Cd₃O₂F₂ in P2₁/c by r2SCAN meta-GGA => electrons per atom (filled shells, Cd 4d) 9.9, band centre from the valence band top (filled shells, Cd 4d) -6.18 eV, electrons per atom (filled shells, O 2p) 5.3, band centre from the valence band top (filled shells, O 2p) -1.54 eV, electrons per atom (filled shells, F 2p) 5.8, band centre from the valence band top (filled shells, F 2p) -3.29 eV
Ti₂RhZn in P4/mmm by r2SCAN meta-GGA => electrons per atom (filled shells, Ti 3d) 3.0, band centre from the Fermi level (filled shells, Ti 3d) -2.08 eV, electrons per atom (filled shells, Rh 4d) 8.3, band centre from the Fermi level (filled shells, Rh 4d) -3.51 eV, electrons per atom (filled shells, Zn 3d) 9.9, band centre from the Fermi level (filled shells, Zn 3d) -7.50 eV
Ca₂Ag₃Al₅ in P4̄m2 by r2SCAN meta-GGA => electrons per atom (filled shells, Ag 4d) 9.8, band centre from the Fermi level (filled shells, Ag 4d) -5.27 eV, electrons per atom (filled shells, Al 3p) 2.5, band centre from the Fermi level (filled shells, Al 3p) -3.01 eV
LaRh₂GaGe in I4mm by r2SCAN meta-GGA => electrons per atom (filled shells, La 5d) 2.0, band centre from the Fermi level (filled shells, La 5d) -2.72 eV, electrons per atom (filled shells, La 4f) 0.2, band centre from the Fermi level (filled shells, La 4f) -2.02 eV, electrons per atom (filled shells, Rh 4d) 8.3, band centre from the Fermi level (filled shells, Rh 4d) -2.79 eV
Cs₂La₂CeO₆ in C2/m by r2SCAN meta-GGA => electrons per atom (filled shells, Cs 5p) 5.9, band centre from the valence band top (filled shells, Cs 5p) -7.55 eV, electrons per atom (filled shells, La 5d) 1.2, band centre from the valence band top (filled shells, La 5d) -1.42 eV, electrons per atom (filled shells, La 4f) 0.2, band centre from the valence band top (filled shells, La 4f) -0.55 eV
Ca₂BiMnO₆ in P2₁/m by r2SCAN+U => electrons per atom (filled shells, Bi 6s) 0.9, band centre from the valence band top (filled shells, Bi 6s) -9.75 eV, electrons per atom (filled shells, Bi 6p) 1.1, band centre from the valence band top (filled shells, Bi 6p) -5.13 eV, electrons per atom (filled shells, Mn 3d) 4.9, band centre from the valence band top (filled shells, Mn 3d) -3.60 eV
Cs₂Ca₃Br₈ in C2/m by r2SCAN+rVV10 => electrons per atom (filled shells, Cs 5p) 6.0, band centre from the valence band top (filled shells, Cs 5p) -6.34 eV, electrons per atom (filled shells, Br 4p) 5.8, band centre from the valence band top (filled shells, Br 4p) -0.94 eV
ScMgNi in I4mm by r2SCAN meta-GGA => electrons per atom (filled shells, Sc 3d) 2.0, band centre from the Fermi level (filled shells, Sc 3d) -1.82 eV, electrons per atom (filled shells, Ni 3d) 9.0, band centre from the Fermi level (filled shells, Ni 3d) -2.01 eV
C₄H₆MnN₆O₃ in P2₁/c by r2SCAN+rVV10 => electrons per atom (filled shells, Mn 3d) 5.2, band centre from the valence band top (filled shells, Mn 3d) -1.71 eV, electrons per atom (filled shells, C 2p) 1.8, band centre from the valence band top (filled shells, C 2p) -5.44 eV, electrons per atom (filled shells, O 2p) 5.0, band centre from the valence band top (filled shells, O 2p) -5.68 eV
Ba2Au3Sn4Bi in P-4m2 by r2SCAN meta-GGA => electrons per atom (filled shells, Ba 5p) 6.0, band centre from the Fermi level (filled shells, Ba 5p) -14.14 eV, electrons per atom (filled shells, Au 5d) 9.7, band centre from the Fermi level (filled shells, Au 5d) -4.82 eV, electrons per atom (filled shells, Sn 5s) 1.7, band centre from the Fermi level (filled shells, Sn 5s) -7.26 eV
manganese bismuth telluride in C2/m by r2SCAN+rVV10 => electrons per atom (filled shells, Bi 6s) 2.0, band centre from the valence band top (filled shells, Bi 6s) -10.92 eV, electrons per atom (filled shells, Bi 6p) 2.6, electrons per atom (filled shells, Mn 3d) 5.4, band centre from the valence band top (filled shells, Mn 3d) -3.28 eV, electrons per atom (filled shells, Te 5s) 1.9
La2Pt4BiSb3 in P-4m2 by r2SCAN meta-GGA => electrons per atom (filled shells, La 5d) 2.1, band centre from the Fermi level (filled shells, La 5d) -2.66 eV, electrons per atom (filled shells, La 4f) 0.2, band centre from the Fermi level (filled shells, La 4f) -1.86 eV, electrons per atom (filled shells, Pt 5d) 9.1, band centre from the Fermi level (filled shells, Pt 5d) -3.67 eV
YFeSi in P4/nmm by r2SCAN meta-GGA => electrons per atom (filled shells, Y 4d) 2.2, band centre from the Fermi level (filled shells, Y 4d) -2.14 eV, electrons per atom (filled shells, Fe 3d) 6.7, band centre from the Fermi level (filled shells, Fe 3d) -2.80 eV, electrons per atom (filled shells, Si 3p) 3.3, band centre from the Fermi level (filled shells, Si 3p) -2.77 eV
YbZr₂Ru₃ in P4/mmm by r2SCAN meta-GGA => electrons per atom (filled shells, Ru 4d) 7.4, band centre from the Fermi level (filled shells, Ru 4d) -2.10 eV
NaBa₄Al₂B₈O₁₈Cl₃ in P4₂nm by r2SCAN meta-GGA => electrons per atom (filled shells, Ba 5p) 6.0, band centre from the valence band top (filled shells, Ba 5p) -10.61 eV, electrons per atom (filled shells, Al 3p) 0.7, band centre from the valence band top (filled shells, Al 3p) -4.13 eV, electrons per atom (filled shells, B 2p) 1.1, band centre from the valence band top (filled shells, B 2p) -5.27 eV
Ca₃Mg₂In₂ in Immm by r2SCAN meta-GGA => electrons per atom (filled shells, In 5s) 1.6, band centre from the Fermi level (filled shells, In 5s) -5.29 eV, electrons per atom (filled shells, In 5p) 3.5, band centre from the Fermi level (filled shells, In 5p) -1.43 eV
LiTa3Ir4Sb4 in I-42m by r2SCAN meta-GGA => electrons per atom (filled shells, Ta 5d) 3.9, band centre from the valence band top (filled shells, Ta 5d) -2.60 eV, electrons per atom (filled shells, Ir 5d) 8.1, band centre from the valence band top (filled shells, Ir 5d) -3.18 eV, electrons per atom (filled shells, Sb 5s) 1.5, band centre from the valence band top (filled shells, Sb 5s) -10.14 eV
Sr4CaYCu4Ga2O14 in C2 by r2SCAN meta-GGA => electrons per atom (filled shells, Y 4d) 1.2, band centre from the Fermi level (filled shells, Y 4d) -3.50 eV, electrons per atom (filled shells, Cu 3d) 9.2, band centre from the Fermi level (filled shells, Cu 3d) -2.65 eV, electrons per atom (filled shells, Ga 4s) 0.5, band centre from the Fermi level (filled shells, Ga 4s) -5.63 eV
Y₁₁Ag₄In₉ in Cmmm by r2SCAN meta-GGA => electrons per atom (filled shells, Y 4d) 2.1, band centre from the Fermi level (filled shells, Y 4d) -2.01 eV, electrons per atom (filled shells, Ag 4d) 9.7, band centre from the Fermi level (filled shells, Ag 4d) -5.67 eV, electrons per atom (filled shells, In 5s) 1.2, band centre from the Fermi level (filled shells, In 5s) -5.84 eV
K2Cu2HgCl6 in C2/m by r2SCAN+rVV10 => electrons per atom (filled shells, K 3p) 6.0, band centre from the valence band top (filled shells, K 3p) -13.47 eV, electrons per atom (filled shells, Cu 3d) 9.8, band centre from the valence band top (filled shells, Cu 3d) -1.10 eV, electrons per atom (filled shells, Hg 5d) 10, band centre from the valence band top (filled shells, Hg 5d) -6.84 eV
LiBa2CuH6 in Fm-3m by r2SCAN meta-GGA => electrons per atom (filled shells, Ba 5p) 6.0, band centre from the valence band top (filled shells, Ba 5p) -13.83 eV, electrons per atom (filled shells, Cu 3d) 9.8, band centre from the valence band top (filled shells, Cu 3d) -2.54 eV, electrons per atom (filled shells, H 1s) 1.5, band centre from the valence band top (filled shells, H 1s) -4.21 eV
NiRh₄Ga₃ in Pmmm by r2SCAN meta-GGA => electrons per atom (filled shells, Ni 3d) 8.6, band centre from the Fermi level (filled shells, Ni 3d) -2.18 eV, electrons per atom (filled shells, Rh 4d) 8.4, band centre from the Fermi level (filled shells, Rh 4d) -2.93 eV, electrons per atom (filled shells, Ga 4s) 1.0, band centre from the Fermi level (filled shells, Ga 4s) -7.93 eV
Ag₃PTe₄ in Pmn2₁ by r2SCAN+rVV10 => electrons per atom (filled shells, Ag 4d) 9.9, band centre from the valence band top (filled shells, Ag 4d) -4.30 eV, electrons per atom (filled shells, P 3p) 3.2, band centre from the valence band top (filled shells, P 3p) -5.80 eV, electrons per atom (filled shells, Te 5s) 1.8, band centre from the valence band top (filled shells, Te 5s) -11.47 eV
C₁₀H₁₈P₂Sn in C2/c by r2SCAN+rVV10 => electrons per atom (filled shells, Sn 5s) 1.8, band centre from the valence band top (filled shells, Sn 5s) -4.58 eV, electrons per atom (filled shells, Sn 5p) 1.8, band centre from the valence band top (filled shells, Sn 5p) -1.37 eV, electrons per atom (filled shells, C 2p) 3.3, band centre from the valence band top (filled shells, C 2p) -5.17 eV
ScRuP in Pnma by r2SCAN meta-GGA => electrons per atom (filled shells, Sc 3d) 1.9, band centre from the Fermi level (filled shells, Sc 3d) -2.34 eV, electrons per atom (filled shells, Ru 4d) 7.5, band centre from the Fermi level (filled shells, Ru 4d) -2.70 eV, electrons per atom (filled shells, P 3p) 3.6, band centre from the Fermi level (filled shells, P 3p) -4.69 eV
SrSn₈ in I4/mmm by r2SCAN meta-GGA => electrons per atom (filled shells, Sn 5s) 1.7, band centre from the Fermi level (filled shells, Sn 5s) -6.63 eV, electrons per atom (filled shells, Sn 5p) 2.4, band centre from the Fermi level (filled shells, Sn 5p) -3.04 eV
Sr₃Ca₁₂Zn in P4/mmm by r2SCAN meta-GGA => electrons per atom (filled shells, Zn 3d) 10, band centre from the Fermi level (filled shells, Zn 3d) -6.77 eV
Ta₂Ru₅As in Pbam by r2SCAN meta-GGA => electrons per atom (filled shells, Ta 5d) 3.7, band centre from the Fermi level (filled shells, Ta 5d) -3.25 eV, electrons per atom (filled shells, Ru 4d) 7.3, band centre from the Fermi level (filled shells, Ru 4d) -2.74 eV, electrons per atom (filled shells, As 4s) 1.5, band centre from the Fermi level (filled shells, As 4s) -12.62 eV
Sc₂Ni₂Rh₄P in I4/mmm by r2SCAN meta-GGA => electrons per atom (filled shells, P 3p) 3.4, band centre from the Fermi level (filled shells, P 3p) -5.89 eV
Fr₃FeCl₅ in I4/mcm by r2SCAN+U+rVV10 => electrons per atom (filled shells, Fe 3d) 6.2, band centre from the valence band top (filled shells, Fe 3d) -3.63 eV, electrons per atom (filled shells, Cl 3p) 5.7, band centre from the valence band top (filled shells, Cl 3p) -2.24 eV
K₅ThF₉ in Cmc2₁ by r2SCAN meta-GGA => electrons per atom (filled shells, F 2p) 5.7, band centre from the valence band top (filled shells, F 2p) -1.28 eV
Hf₆P₂S in C2/m by r2SCAN meta-GGA => electrons per atom (filled shells, Hf 5d) 3.2, band centre from the Fermi level (filled shells, Hf 5d) -2.32 eV, electrons per atom (filled shells, P 3p) 3.7, band centre from the Fermi level (filled shells, P 3p) -4.40 eV, electrons per atom (filled shells, S 3p) 4.3, band centre from the Fermi level (filled shells, S 3p) -6.42 eV